Task: estimate the r²SCAN result for Y2CrFe (R3m).
Answer: states at the Fermi level 0.87 per eV per atom

Q: What does r2SCAN+rVV10 give for a cubic Ar(111)/orthorhombic LaGaO₃(110) stack?
A: The work of separation is 0.173 J/m², the shortest distance across is 3.27 Å and the interface dipole is -0.275 eV.

Task: estimate the r2SCAN+U result for Bi₆VO₈(PO₄)₂ (C2, monoclinic).
Answer: largest spin moment within a sphere 0.80 μB

Task: estimate the r2SCAN + SOC result for the V-Cr-Rh compound V₂CrRh (P4/mmm, tetragonal).
Answer: spin magnetisation 0.23 T

Task: estimate the r2SCAN + SOC result for strontium tantalum oxide (Sr₂Ta₂O₇) (Fd3̄m, cubic).
Answer: r2SCAN gap with the coupling 2.01 eV
Experimentally, Sr2Ta2O7 (Cmcm) has a band gap of 4.5 eV.

Task: estimate the HSE06 + SOC result for holes in Ag2SnTeS2 (Cmc21).
Answer: Seebeck coefficient at 600 K (doping 1e+18 per cm³) 622 μV/K, Seebeck coefficient at 600 K (doping 1e+19 per cm³) 426 μV/K, Seebeck coefficient at 600 K (doping 1e+20 per cm³) 239 μV/K and Seebeck coefficient at 600 K (doping 1e+21 per cm³) 95 μV/K

Task: estimate the r2SCAN with HSE06 band edges result for Zr on Si's site in CaZrSi2O7 (C2).
Answer: emission width at 300 K (electron capture at charge +1) 0.82 eV

Task: estimate the PBE0 result for beta-BeI₂ (remark: it relaxed far from the starting structure).
Answer: calculated band gap 5.94 eV

Task: estimate the r²SCAN result for cubic double perovskite Cs₂InBiCl₆.
Answer: volume 36.3 Å³ per atom

Q: What does r²SCAN give for the Ti-Tc-Pt-Ga compound TiTcPtGa (F4̄3m, cubic)?
A: The calculated band gap with spin-orbit coupling is 0.00 eV.

Task: estimate the r²SCAN result for copper niobium oxide (Cu₆NbO₈) (I422, tetragonal).
Answer: magnetic moment 0.00 μB per atom

Q: What does r2SCAN+U give for strontium manganese ruthenium oxide (Sr₃Mn₂RuO₉) (P3̄m1, trigonal)?
A: The mean interband ε2 from 800 to 2500 nm is 5.0.

Q: What does r²SCAN give for a neutral Si-on-Ge antisite (site 2 of 6) in Ge11Si (P1) (36-atom cell)?
A: The mean outward shift of the defect site's first shell of neighbours is -0.040 Å and the largest shift of a host atom is 0.040 Å.

Task: estimate the r²SCAN result for the Pd-Pt-Al compound Pd₄Pt₅Al₄ (I4/m, tetragonal).
Answer: quadrupole coupling size (Al) 4.69 MHz and highest NQR line (Al) 1.37 MHz

Task: estimate the r²SCAN result for scandium zirconium oxide (Sc₂ZrO) (P6₃/mmc, hexagonal).
Answer: magnetic moment 0.00 μB per atom

Q: What does r2SCAN+rVV10 give for TiH2Te2 (C2/m)?
A: The permittivity at 633 nm (ε1) is 4.5 and the permittivity at 633 nm (ε2) is 2.9.

Task: estimate the r²SCAN result for the Zr-Mo-Fe compound Zr₉Mo₄Fe (P6₃/mmc, hexagonal).
Answer: elongation of the equilibrium shape 1.02, flatness of the equilibrium shape 1, share of the equilibrium shape on its main form of face 30 %, mean surface energy of the equilibrium shape 2.01 J/m², formation energy of a 5 nm particle 0.273 eV per atom and sphericity of the equilibrium shape 0.97

Q: What does GGA-PBEsol give for Ba₄PI₄Br (C2/m, monoclinic) (-0.8% biaxial strain in the (100) plane)?
A: The static dielectric constant is 9.3.

Q: What does r2SCAN+rVV10 give for strontium bismuth arsenide (SrBiAs) (P2₁/m, monoclinic) (remark: metallic, and in good metals electrons carry most of the heat)?
A: The bulk over shear modulus is 1.77, the longitudinal sound speed is 3.15 km/s, the transverse sound speed is 1.79 km/s, the mean sound speed is 1.99 km/s, the Debye temperature is 190 K and the minimum lattice thermal conductivity is 0.39 W/(m K).

Q: What does r2SCAN+rVV10 give for cesium lithium thorium telluride (Cs₃LiTh₃Te₈) (R3̄m, rhombohedral)?
A: The energy above hull is 74 meV/atom, the cohesive energy is 4.26 eV/atom, the density is 5.48 g/cm³ and the formation energy with spin-orbit coupling is -1.387 eV/atom.

Task: estimate the r²SCAN result for SrCaAl₂Si₂N₆ (P1, triclinic).
Answer: strongest infrared line 724 cm-1, strongest infrared line's intensity 1580 km/mol, total infrared intensity 13698 km/mol and highest polar longitudinal frequency 1043 cm-1

Q: What does r2SCAN+rVV10 give for a trigonal ZrS₂(0001)/tetragonal SnO₂(110) stack, coincidence cell 2?
A: The work of separation is 0.220 J/m², the shortest distance across is 1.68 Å and the interface dipole is -0.319 eV.

Task: estimate the r²SCAN result for NdOs2Si2 (I4/mmm).
Answer: colour CIELAB (L*) 68, colour CIELAB (a*) 1, colour CIELAB (b*) 2 and colour CIELAB (C*) 2

Q: What does r²SCAN give for the Sc-Cu-Al compound ScCuAl₅ (P4/mmm, tetragonal)?
A: The mean Bader charge (Sc) is 1.28 e, the mean Bader charge (Cu) is -2.84 e and the mean Bader charge (Al) is 0.31 e.

Q: What does HSE06 + SOC give for iridium phosphide (IrP₂) (P2₁/c, monoclinic)?
A: The undoped Seebeck coefficient (600 K) is 420 μV/K and the undoped Seebeck coefficient (900 K) is 322 μV/K.

Q: What does r2SCAN+rVV10 give for thallium barium iodide (TlBa₃I₂) (Immm, orthorhombic)?
A: The field gradient Vzz (Tl) is 37.8 ×10²¹ V/m², the field gradient's asymmetry (Tl) is 0.05, the field gradient Vzz (I) is 2.19 ×10²¹ V/m², the field gradient's asymmetry (I) is 0.14, the quadrupole coupling size (I) is 36.5 MHz and the highest NQR line (I) is 10.9 MHz.

Q: What does r2SCAN shifted to the HSE06 gap give for Au7P10I (P-31m)?
A: The refractive index at 589 nm (across c) is 4.60 and the refractive index at 589 nm (along c) is 3.79.

Task: estimate the r²SCAN result for the Sc-Ti-Al compound Sc₃TiAl₄ (P4/mmm, tetragonal).
Answer: magnetic moment 0.11 μB per atom

Task: estimate the r²SCAN result for MnAl₂O₄ spinel.
Answer: volume 9.8 Å³ per atom

Q: What does r²SCAN give for LaTaN2O (Fmmm) (+0.75% biaxial strain in the (001) plane)?
A: The volume is 13.3 Å³ per atom.

Task: estimate the r2SCAN+rVV10 result for silver zinc cobalt sulfide (Ag₂ZnCoS₃) (C2, monoclinic).
Answer: formation energy -0.35 eV per atom

Q: What does HSE give for lanthanum rhodium fluoride (LaRhF₆) (Fm3̄m, cubic)?
A: The calculated least direct gap is 4.40 eV and the calculated band gap with spin-orbit coupling is 4.28 eV.